First-principles data

Q: What does r²SCAN shifted to the HSE06 gap give for chalcopyrite AgAlS2 in I-42d?
A: The optical absorption edge at 1 μm⁻¹ (direct transitions only) is 3.35 eV, the calculated optical absorption onset relative to Eg is 0.19 eV, the optical absorption edge at 10 μm⁻¹ (direct transitions only) is 4.55 eV, the direct optical absorption coefficient α at λ = 589 nm is 0.00 per μm and the limiting efficiency of a 0.5-micrometre-thick solar cell based on the direct absorption spectrum is 2.2 %.

Task: estimate the r²SCAN+rVV10 shifted to the HSE06 gap result for CdSn2F6·6H2O in P-1.
Answer: optical absorption edge at 1 μm⁻¹ (direct transitions only) 5.48 eV, calculated optical absorption onset relative to Eg 0.18 eV, optical absorption edge at 10 μm⁻¹ (direct transitions only) 5.88 eV, direct optical absorption coefficient α at λ = 589 nm 0.00 per μm and limiting efficiency of a 0.5-micrometre-thick solar cell based on the direct absorption spectrum 0.0 %

Task: estimate the r²SCAN shifted to the HSE06 gap result for triclinic Sr(AsF₆)F in P1̄.
Answer: optical absorption edge at 1 μm⁻¹ (direct transitions only) 7.32 eV, calculated optical absorption onset relative to Eg 0.34 eV, optical absorption edge at 10 μm⁻¹ (direct transitions only) 8.94 eV, direct optical absorption coefficient α at λ = 589 nm 0.00 per μm and limiting efficiency of a 0.5-micrometre-thick solar cell based on the direct absorption spectrum 0.0 %

Q: What does r²SCAN shifted to the HSE06 gap give for BaGaF5 in C2/c?
A: The optical absorption edge at 1 μm⁻¹ (direct transitions only) is 8.71 eV, the calculated optical absorption onset relative to Eg is 0.39 eV, the optical absorption edge at 10 μm⁻¹ (direct transitions only) is 9.30 eV, the direct optical absorption coefficient α at λ = 589 nm is 0.00 per μm and the limiting efficiency of a 0.5-micrometre-thick solar cell based on the direct absorption spectrum is 0.0 %.

Q: What does r²SCAN shifted to the HSE06 gap give for orthorhombic Ba₃Sc(CO₃)F₇ in Cmcm?
A: The optical absorption edge at 1 μm⁻¹ (direct transitions only) is 7.72 eV, the calculated optical absorption onset relative to Eg is 0.57 eV, the optical absorption edge at 10 μm⁻¹ (direct transitions only) is 8.14 eV, the direct optical absorption coefficient α at λ = 589 nm is 0.00 per μm and the limiting efficiency of a 0.5-micrometre-thick solar cell based on the direct absorption spectrum is 0.0 %.

Task: estimate the r²SCAN shifted to the HSE06 gap result for monoclinic Li₂RuCdH₆ in Cm.
Answer: optical absorption edge at 1 μm⁻¹ (direct transitions only) 4.35 eV, calculated optical absorption onset relative to Eg 0.56 eV, optical absorption edge at 10 μm⁻¹ (direct transitions only) 5.00 eV, direct optical absorption coefficient α at λ = 589 nm 0.00 per μm and limiting efficiency of a 0.5-micrometre-thick solar cell based on the direct absorption spectrum 0.0 %

Task: estimate the r²SCAN+U shifted to the HSE06 gap result for orthorhombic Cr(Se₂O₅)(HSeO₃) in Pnma.
Answer: optical absorption edge at 1 μm⁻¹ (direct transitions only) 4.85 eV, calculated optical absorption onset relative to Eg 0.21 eV, optical absorption edge at 10 μm⁻¹ (direct transitions only) 5.40 eV, direct optical absorption coefficient α at λ = 589 nm 0.00 per μm and limiting efficiency of a 0.5-micrometre-thick solar cell based on the direct absorption spectrum 0.0 %

Task: estimate the r²SCAN+U shifted to the HSE06 gap result for trigonal K₃Fe(PO₄)₂ in P3̄m1.
Answer: optical absorption edge at 1 μm⁻¹ (direct transitions only) 3.33 eV, calculated optical absorption onset relative to Eg 0.12 eV, optical absorption edge at 10 μm⁻¹ (direct transitions only) 3.60 eV, direct optical absorption coefficient α at λ = 589 nm 0.00 per μm and limiting efficiency of a 0.5-micrometre-thick solar cell based on the direct absorption spectrum 2.1 %

Task: estimate the r²SCAN shifted to the HSE06 gap result for tetragonal ordered Sr₀.₈Ca₀.₂F₂ in I4/m.
Answer: optical absorption edge at 1 μm⁻¹ (direct transitions only) 9.21 eV, calculated optical absorption onset relative to Eg 0.15 eV, optical absorption edge at 10 μm⁻¹ (direct transitions only) 9.74 eV, direct optical absorption coefficient α at λ = 589 nm 0.00 per μm and limiting efficiency of a 0.5-micrometre-thick solar cell based on the direct absorption spectrum 0.0 %

Q: What does r²SCAN+rVV10 shifted to the HSE06 gap give for TlCaBiI6 in P312?
A: The optical absorption edge at 1 μm⁻¹ (direct transitions only) is 3.17 eV, the calculated optical absorption onset relative to Eg is 0.26 eV, the optical absorption edge at 10 μm⁻¹ (direct transitions only) is 3.42 eV, the direct optical absorption coefficient α at λ = 589 nm is 0.00 per μm and the limiting efficiency of a 0.5-micrometre-thick solar cell based on the direct absorption spectrum is 2.7 %.

Task: estimate the r²SCAN shifted to the HSE06 gap result for orthorhombic Ca₂HfH₈ in Imm2.
Answer: optical absorption edge at 1 μm⁻¹ (direct transitions only) 3.51 eV, calculated optical absorption onset relative to Eg 0.18 eV, optical absorption edge at 10 μm⁻¹ (direct transitions only) 3.83 eV, direct optical absorption coefficient α at λ = 589 nm 0.00 per μm and limiting efficiency of a 0.5-micrometre-thick solar cell based on the direct absorption spectrum 1.1 %

Task: estimate the r²SCAN+rVV10 shifted to the HSE06 gap result for triclinic C₁₅H₁₂FN₃O₂ in P1̄.
Answer: optical absorption edge at 1 μm⁻¹ (direct transitions only) 3.68 eV, calculated optical absorption onset relative to Eg 0.06 eV, optical absorption edge at 10 μm⁻¹ (direct transitions only) 3.77 eV, direct optical absorption coefficient α at λ = 589 nm 0.00 per μm and limiting efficiency of a 0.5-micrometre-thick solar cell based on the direct absorption spectrum 0.6 %

Q: What does r²SCAN+U shifted to the HSE06 gap give for Cr2(SO4)3 in P21/c?
A: The optical absorption edge at 1 μm⁻¹ (direct transitions only) is 4.79 eV, the calculated optical absorption onset relative to Eg is 0.04 eV, the optical absorption edge at 10 μm⁻¹ (direct transitions only) is 4.94 eV, the direct optical absorption coefficient α at λ = 589 nm is 0.00 per μm and the limiting efficiency of a 0.5-micrometre-thick solar cell based on the direct absorption spectrum is 0.0 %.

Q: What does r²SCAN shifted to the HSE06 gap give for Tb3O2(SeO3)2Cl in Pnma (remark: 4f levels left out)?
A: The optical absorption edge at 1 μm⁻¹ (direct transitions only) is 5.79 eV, the calculated optical absorption onset relative to Eg is 0.17 eV, the optical absorption edge at 10 μm⁻¹ (direct transitions only) is 5.86 eV, the direct optical absorption coefficient α at λ = 589 nm is 0.00 per μm and the limiting efficiency of a 0.5-micrometre-thick solar cell based on the direct absorption spectrum is 0.0 %.

Task: estimate the r²SCAN+rVV10 shifted to the HSE06 gap result for C2H6Cl3O2Ta in P-1.
Answer: optical absorption edge at 1 μm⁻¹ (direct transitions only) 4.49 eV, calculated optical absorption onset relative to Eg 0.06 eV, optical absorption edge at 10 μm⁻¹ (direct transitions only) 4.58 eV, direct optical absorption coefficient α at λ = 589 nm 0.00 per μm and limiting efficiency of a 0.5-micrometre-thick solar cell based on the direct absorption spectrum 0.0 %

Q: What does r²SCAN shifted to the HSE06 gap give for trigonal Sr₃MgNb₂O₉ in P3̄m1?
A: The optical absorption edge at 1 μm⁻¹ (direct transitions only) is 4.82 eV, the calculated optical absorption onset relative to Eg is 0.56 eV, the optical absorption edge at 10 μm⁻¹ (direct transitions only) is 5.09 eV, the direct optical absorption coefficient α at λ = 589 nm is 0.00 per μm and the limiting efficiency of a 0.5-micrometre-thick solar cell based on the direct absorption spectrum is 0.0 %.

Q: What does r²SCAN shifted to the HSE06 gap give for monoclinic CaLa₂PdO₆ in P2₁/c?
A: The optical absorption edge at 1 μm⁻¹ (direct transitions only) is 3.74 eV, the calculated optical absorption onset relative to Eg is 0.11 eV, the optical absorption edge at 10 μm⁻¹ (direct transitions only) is 4.00 eV, the direct optical absorption coefficient α at λ = 589 nm is 0.00 per μm and the limiting efficiency of a 0.5-micrometre-thick solar cell based on the direct absorption spectrum is 0.5 %.

Task: estimate the r²SCAN shifted to the HSE06 gap result for monoclinic SrAlTaO₅ in C2/c.
Answer: optical absorption edge at 1 μm⁻¹ (direct transitions only) 5.78 eV, calculated optical absorption onset relative to Eg 0.26 eV, optical absorption edge at 10 μm⁻¹ (direct transitions only) 6.06 eV, direct optical absorption coefficient α at λ = 589 nm 0.00 per μm and limiting efficiency of a 0.5-micrometre-thick solar cell based on the direct absorption spectrum 0.0 %

Q: What does r²SCAN+rVV10 shifted to the HSE06 gap give for CaSO4·2H2O in C2/c?
A: The optical absorption edge at 1 μm⁻¹ (direct transitions only) is 8.11 eV, the calculated optical absorption onset relative to Eg is 0.22 eV, the optical absorption edge at 10 μm⁻¹ (direct transitions only) is 9.45 eV, the direct optical absorption coefficient α at λ = 589 nm is 0.00 per μm and the limiting efficiency of a 0.5-micrometre-thick solar cell based on the direct absorption spectrum is 0.0 %.

Q: What does r²SCAN shifted to the HSE06 gap with spin–orbit coupling give for triclinic C₁₀H₁₃BiCl₂O₂ in P1̄?
A: The optical absorption edge at 1 μm⁻¹ (direct transitions only) is 4.00 eV, the calculated optical absorption onset relative to Eg is 0.08 eV, the optical absorption edge at 10 μm⁻¹ (direct transitions only) is 4.24 eV, the direct optical absorption coefficient α at λ = 589 nm is 0.00 per μm and the limiting efficiency of a 0.5-micrometre-thick solar cell based on the direct absorption spectrum is 0.0 %.

Task: estimate the r²SCAN+rVV10 shifted to the HSE06 gap result for triclinic C₈H₁₈I₄Si₂ in P1̄.
Answer: optical absorption edge at 1 μm⁻¹ (direct transitions only) 3.89 eV, calculated optical absorption onset relative to Eg 0.03 eV, optical absorption edge at 10 μm⁻¹ (direct transitions only) 4.61 eV, direct optical absorption coefficient α at λ = 589 nm 0.00 per μm and limiting efficiency of a 0.5-micrometre-thick solar cell based on the direct absorption spectrum 0.1 %

Q: What does r²SCAN shifted to the HSE06 gap give for Na2BeGeSe4 in I-4?
A: The optical absorption edge at 1 μm⁻¹ (direct transitions only) is 3.09 eV, the calculated optical absorption onset relative to Eg is 0.15 eV, the optical absorption edge at 10 μm⁻¹ (direct transitions only) is 3.47 eV, the direct optical absorption coefficient α at λ = 589 nm is 0.00 per μm and the limiting efficiency of a 0.5-micrometre-thick solar cell based on the direct absorption spectrum is 3.7 %.

Q: What does r²SCAN shifted to the HSE06 gap give for monoclinic Pb₃(PO₄)₂ in C2/c?
A: The optical absorption edge at 1 μm⁻¹ (direct transitions only) is 5.08 eV, the calculated optical absorption onset relative to Eg is 0.44 eV, the optical absorption edge at 10 μm⁻¹ (direct transitions only) is 5.63 eV, the direct optical absorption coefficient α at λ = 589 nm is 0.00 per μm and the limiting efficiency of a 0.5-micrometre-thick solar cell based on the direct absorption spectrum is 0.0 %.

Q: What does r²SCAN shifted to the HSE06 gap give for K3Al2H9 in P63/mmc?
A: The optical absorption edge at 1 μm⁻¹ (direct transitions only) is 5.12 eV, the calculated optical absorption onset relative to Eg is 0.98 eV, the optical absorption edge at 10 μm⁻¹ (direct transitions only) is 6.20 eV, the direct optical absorption coefficient α at λ = 589 nm is 0.00 per μm and the limiting efficiency of a 0.5-micrometre-thick solar cell based on the direct absorption spectrum is 0.0 %.

Q: What does r²SCAN+rVV10 shifted to the HSE06 gap give for triclinic C₅H₁₁F₄N₂P in P1̄?
A: The optical absorption edge at 1 μm⁻¹ (direct transitions only) is 5.01 eV, the calculated optical absorption onset relative to Eg is 0.00 eV, the optical absorption edge at 10 μm⁻¹ (direct transitions only) is 5.15 eV, the direct optical absorption coefficient α at λ = 589 nm is 0.00 per μm and the limiting efficiency of a 0.5-micrometre-thick solar cell based on the direct absorption spectrum is 0.0 %.

Task: estimate the r²SCAN shifted to the HSE06 gap result for alumotantite (AlTaO₄).
Answer: optical absorption edge at 1 μm⁻¹ (direct transitions only) 5.19 eV, calculated optical absorption onset relative to Eg 0.19 eV, optical absorption edge at 10 μm⁻¹ (direct transitions only) 5.43 eV, direct optical absorption coefficient α at λ = 589 nm 0.00 per μm and limiting efficiency of a 0.5-micrometre-thick solar cell based on the direct absorption spectrum 0.0 %

Task: estimate the r²SCAN+U shifted to the HSE06 gap result for monoclinic TlCeBr₄ in C2/c.
Answer: optical absorption edge at 1 μm⁻¹ (direct transitions only) 5.15 eV, calculated optical absorption onset relative to Eg 0.92 eV, optical absorption edge at 10 μm⁻¹ (direct transitions only) 6.28 eV, direct optical absorption coefficient α at λ = 589 nm 0.00 per μm and limiting efficiency of a 0.5-micrometre-thick solar cell based on the direct absorption spectrum 0.0 %

Task: estimate the r²SCAN shifted to the HSE06 gap result for triclinic Ba₃SrSb₂O₉ in P1̄.
Answer: optical absorption edge at 1 μm⁻¹ (direct transitions only) 5.61 eV, calculated optical absorption onset relative to Eg 0.48 eV, optical absorption edge at 10 μm⁻¹ (direct transitions only) 6.14 eV, direct optical absorption coefficient α at λ = 589 nm 0.00 per μm and limiting efficiency of a 0.5-micrometre-thick solar cell based on the direct absorption spectrum 0.0 %

Q: What does r²SCAN+U shifted to the HSE06 gap give for monoclinic Na₃FeRh₂O₆ in C2/m?
A: The optical absorption edge at 1 μm⁻¹ (direct transitions only) is 3.01 eV, the calculated optical absorption onset relative to Eg is 0.09 eV, the optical absorption edge at 10 μm⁻¹ (direct transitions only) is 3.02 eV, the direct optical absorption coefficient α at λ = 589 nm is 0.00 per μm and the limiting efficiency of a 0.5-micrometre-thick solar cell based on the direct absorption spectrum is 4.4 %.

Q: What does r²SCAN+rVV10 shifted to the HSE06 gap give for MgZn2Br6 in C2/c?
A: The optical absorption edge at 1 μm⁻¹ (direct transitions only) is 4.39 eV, the calculated optical absorption onset relative to Eg is 0.11 eV, the optical absorption edge at 10 μm⁻¹ (direct transitions only) is 5.43 eV, the direct optical absorption coefficient α at λ = 589 nm is 0.00 per μm and the limiting efficiency of a 0.5-micrometre-thick solar cell based on the direct absorption spectrum is 0.0 %.

Task: estimate the r²SCAN shifted to the HSE06 gap result for BaBe2H6 in C2/c.
Answer: optical absorption edge at 1 μm⁻¹ (direct transitions only) 4.05 eV, calculated optical absorption onset relative to Eg 0.47 eV, optical absorption edge at 10 μm⁻¹ (direct transitions only) 5.47 eV, direct optical absorption coefficient α at λ = 589 nm 0.00 per μm and limiting efficiency of a 0.5-micrometre-thick solar cell based on the direct absorption spectrum 0.1 %

Task: estimate the r²SCAN shifted to the HSE06 gap result for BiTaO4 in Cm.
Answer: optical absorption edge at 1 μm⁻¹ (direct transitions only) 4.80 eV, calculated optical absorption onset relative to Eg 0.61 eV, optical absorption edge at 10 μm⁻¹ (direct transitions only) 5.28 eV, direct optical absorption coefficient α at λ = 589 nm 0.00 per μm and limiting efficiency of a 0.5-micrometre-thick solar cell based on the direct absorption spectrum 0.0 %